Calculated properties

## alpha-tin (#227), +3% biaxial strain in the (001) plane, other dimensions held
GGA-PBEsol results
lowest optical phonon at the zone centre (negative if imaginary): 167.5 cm⁻¹

## trigonal In3GaSe3S (#156), +6.75% shear strain between [1-100] and [0001]
r²SCAN+rVV10 results
computed smallest direct gap: 0.878 eV

## LiZnP (F-43m), -0.5% uniaxial strain along [001]
r²SCAN+D3(BJ) results
computed smallest direct gap: 2.338 eV

## SnS2 (tin(IV) sulfide), 2D form, two layers, parallel, S over Sn
HSE06+D3(BJ) results
computed smallest direct gap: 2.435 eV